Calculated properties

According to HSE06, In4S3 (Pnnm, no. 58) (carriers: holes, level: amset-hse06, length: 16, thickness: 5, oxide: 1, gates: 2, supply: 0.7, off: -8) has a SS of the p-type device of 79 mV per decade, a drain-induced barrier lowering (DIBL) of the p-channel transistor of 113 mV/V, a hole mobility along the channel of 101 cm² V⁻¹ s⁻¹ and a Fröhlich scattering rate of holes in the channel of 88.3 per ps.